Simulation summary

Calculations on lithium hexatitanate [C2/m] with r2SCAN with the gap of HSE06, with independent particles yield a film's extinction coefficient k at 633 nm of 0.00 and a film's refractive index n at 633 nm of 2.13.